DFT results

Calculations on InMg2BiO6 in #146 with r2SCAN meta-GGA yield a stiffness coefficient c15 of 0.7 GPa.
With r2SCAN meta-GGA, we obtain for RuV2B2 in #65 a stiffness coefficient c11 of 557 GPa, a stiffness coefficient c12 of 151 GPa, a stiffness coefficient c13 of 178 GPa, a stiffness coefficient c22 of 600 GPa, a stiffness coefficient c23 of 175 GPa and a stiffness coefficient c33 of 480 GPa.
Calculations on Al8AuRh2 in #12 with r2SCAN meta-GGA yield a stiffness coefficient c46 of 6.5 GPa.
Calculations on Nb3N in Pnma with r2SCAN meta-GGA yield a stiffness coefficient c11 of 368 GPa, a stiffness coefficient c12 of 109 GPa, a stiffness coefficient c13 of 126 GPa, a stiffness coefficient c22 of 427 GPa, a stiffness coefficient c23 of 108 GPa and a stiffness coefficient c33 of 385 GPa.
With r²SCAN+U, we obtain for Mn3Cu2O8 in #12 a stiffness coefficient c46 of -19.7 GPa.
With r2SCAN meta-GGA, we obtain for Mo2WV2 in #12 a stiffness coefficient c46 of -18.6 GPa.
Calculations on AgNiO5As in #2 with r²SCAN+U yield a stiffness coefficient c45 of 5.5 GPa, a stiffness coefficient c46 of 3.6 GPa and a stiffness coefficient c56 of 18.4 GPa.
Calculations on ErRhGe in Pnma with r2SCAN meta-GGA yield a stiffness coefficient c11 of 211 GPa, a stiffness coefficient c12 of 73.8 GPa, a stiffness coefficient c13 of 93.9 GPa, a stiffness coefficient c22 of 223 GPa, a stiffness coefficient c23 of 124 GPa and a stiffness coefficient c33 of 195 GPa.
With r2SCAN meta-GGA, we obtain for NiCoHf4P2 in #6 a stiffness coefficient c44 of 127 GPa, a stiffness coefficient c55 of 97.8 GPa, a stiffness coefficient c66 of 118 GPa, a stiffness coefficient c15 of -6.8 GPa, a stiffness coefficient c25 of 4.6 GPa and a stiffness coefficient c35 of -14.4 GPa.
Calculations on Ho2O2S (holmium oxysulfide) in #164 with r2SCAN meta-GGA yield a stiffness coefficient c11 of 228 GPa, a stiffness coefficient c12 of 98.8 GPa, a stiffness coefficient c13 of 83.4 GPa, a stiffness coefficient c33 of 223 GPa, a stiffness coefficient c44 of 87.1 GPa and a stiffness coefficient c14 of 5.5 GPa.
Calculations on NiIn(BO3)2 in P-1 with r²SCAN+U yield a stiffness coefficient c11 of 367 GPa, a stiffness coefficient c12 of 127 GPa, a stiffness coefficient c13 of 99.8 GPa, a stiffness coefficient c22 of 309 GPa, a stiffness coefficient c23 of 92.4 GPa and a stiffness coefficient c33 of 208 GPa.
Calculations on PdCoZr4P2 in #6 with r2SCAN meta-GGA yield a stiffness coefficient c11 of 273 GPa, a stiffness coefficient c12 of 110 GPa, a stiffness coefficient c13 of 92.9 GPa, a stiffness coefficient c22 of 237 GPa, a stiffness coefficient c23 of 124 GPa and a stiffness coefficient c33 of 212 GPa.
Calculations on ZrSi2 (zirconium disilicide) in #62 with r2SCAN meta-GGA yield a stiffness coefficient c44 of 124 GPa, a stiffness coefficient c55 of 55.9 GPa and a stiffness coefficient c66 of 111 GPa.
With r2SCAN meta-GGA, we obtain for CuNiCa in #8 a stiffness coefficient c44 of 60.9 GPa, a stiffness coefficient c55 of 20.3 GPa, a stiffness coefficient c66 of 20.7 GPa, a stiffness coefficient c15 of 0.7 GPa, a stiffness coefficient c25 of 2.0 GPa and a stiffness coefficient c35 of 4.6 GPa.
With r²SCAN+rVV10, we obtain for BiCa4SbO in #107 a stiffness coefficient c11 of 110 GPa, a stiffness coefficient c12 of 26.5 GPa, a stiffness coefficient c13 of 27.8 GPa, a stiffness coefficient c33 of 72.9 GPa, a stiffness coefficient c44 of 30.2 GPa and a stiffness coefficient c66 of 46.0 GPa.
Calculations on AgIn3Se5 in P1 with r²SCAN+rVV10 yield a stiffness coefficient c44 of 13.3 GPa, a stiffness coefficient c55 of 22.3 GPa, a stiffness coefficient c66 of 24.1 GPa, a stiffness coefficient c14 of 2.7 GPa, a stiffness coefficient c15 of 1.2 GPa and a stiffness coefficient c16 of 0.2 GPa.
With r²SCAN+rVV10, we obtain for PdC10N2H8Br2Cl2 in #2 a stiffness coefficient c44 of 10.4 GPa, a stiffness coefficient c55 of 13.2 GPa, a stiffness coefficient c66 of 10.3 GPa, a stiffness coefficient c14 of 4.4 GPa, a stiffness coefficient c15 of -8.5 GPa and a stiffness coefficient c16 of -1.1 GPa.
Calculations on In7Mg5La in #44 with r2SCAN meta-GGA yield a stiffness coefficient c44 of 22.6 GPa, a stiffness coefficient c55 of 19.9 GPa and a stiffness coefficient c66 of 16.7 GPa.
Calculations on Mg2ZnSe2S in Cmc21 with r2SCAN meta-GGA yield a stiffness coefficient c44 of 20.1 GPa, a stiffness coefficient c55 of 19.6 GPa and a stiffness coefficient c66 of 20.7 GPa.
Calculations on Au3PdMn2 in #65 with r2SCAN meta-GGA yield a stiffness coefficient c11 of 179 GPa, a stiffness coefficient c12 of 101 GPa, a stiffness coefficient c13 of 131 GPa, a stiffness coefficient c22 of 175 GPa, a stiffness coefficient c23 of 121 GPa and a stiffness coefficient c33 of 167 GPa.
Calculations on C4H22Cl3O10Pr in #2 with r²SCAN+rVV10 yield a stiffness coefficient c11 of 39.7 GPa, a stiffness coefficient c12 of 24.9 GPa, a stiffness coefficient c13 of 20.8 GPa, a stiffness coefficient c22 of 46.3 GPa, a stiffness coefficient c23 of 19.1 GPa and a stiffness coefficient c33 of 44.4 GPa.
Calculations on MoTaLa2N5 in #4 with r2SCAN meta-GGA yield a stiffness coefficient c55 of 68.2 GPa, a stiffness coefficient c66 of 42.9 GPa, a stiffness coefficient c35 of 11.0 GPa and a stiffness coefficient c46 of 5.8 GPa.
With r2SCAN meta-GGA, we obtain for InKAs2O7 in #2 a stiffness coefficient c44 of 21.9 GPa, a stiffness coefficient c55 of 40.0 GPa, a stiffness coefficient c66 of 22.1 GPa, a stiffness coefficient c14 of 3.7 GPa, a stiffness coefficient c15 of -3.7 GPa and a stiffness coefficient c16 of -1.0 GPa.
With r2SCAN meta-GGA, we obtain for Hf2K2O5 in #52 a stiffness coefficient c11 of 200 GPa, a stiffness coefficient c12 of 88.0 GPa, a stiffness coefficient c13 of 45.1 GPa, a stiffness coefficient c22 of 187 GPa, a stiffness coefficient c23 of 68.6 GPa and a stiffness coefficient c33 of 116 GPa.
With r2SCAN meta-GGA, we obtain for InLa12Si6 in #204 a stiffness coefficient c11 of 75.5 GPa, a stiffness coefficient c12 of 23.8 GPa and a stiffness coefficient c44 of 11.1 GPa.
With r2SCAN meta-GGA, we obtain for Ga3CuBa2 in #25 a stiffness coefficient c11 of 81.4 GPa, a stiffness coefficient c12 of 20.5 GPa, a stiffness coefficient c13 of 27.1 GPa, a stiffness coefficient c22 of 63.9 GPa, a stiffness coefficient c23 of 28.3 GPa and a stiffness coefficient c33 of 74.6 GPa.
With r2SCAN meta-GGA, we obtain for Sn5Nb6La in #166 a stiffness coefficient c11 of 233 GPa, a stiffness coefficient c12 of 89.5 GPa, a stiffness coefficient c13 of 65.2 GPa, a stiffness coefficient c33 of 268 GPa and a stiffness coefficient c44 of 59.2 GPa.
Calculations on In2AgBaGe in #107 with r2SCAN meta-GGA yield a stiffness coefficient c11 of 73.4 GPa, a stiffness coefficient c12 of 39.8 GPa, a stiffness coefficient c13 of 34.5 GPa, a stiffness coefficient c33 of 90.5 GPa, a stiffness coefficient c44 of 32.9 GPa and a stiffness coefficient c66 of 29.1 GPa.
With r2SCAN meta-GGA, we obtain for Zr2Se3 in #12 a stiffness coefficient c11 of 133 GPa, a stiffness coefficient c12 of 34.9 GPa, a stiffness coefficient c13 of 48.6 GPa, a stiffness coefficient c22 of 133 GPa, a stiffness coefficient c23 of 49.7 GPa and a stiffness coefficient c33 of 108 GPa.
Calculations on CuF2·2H2O in C2/m with r²SCAN+rVV10 yield a stiffness coefficient c11 of 49.7 GPa, a stiffness coefficient c12 of 46.5 GPa, a stiffness coefficient c13 of 43.5 GPa, a stiffness coefficient c22 of 119 GPa, a stiffness coefficient c23 of 61.8 GPa and a stiffness coefficient c33 of 98.4 GPa.
Calculations on Mn2Sr2Si2C in #12 with r2SCAN meta-GGA yield a stiffness coefficient c46 of 4.3 GPa.
Calculations on InPd6La in #123 with r2SCAN meta-GGA yield a stiffness coefficient c11 of 173 GPa, a stiffness coefficient c12 of 111 GPa, a stiffness coefficient c13 of 115 GPa, a stiffness coefficient c33 of 177 GPa, a stiffness coefficient c44 of 58.7 GPa and a stiffness coefficient c66 of 50.2 GPa.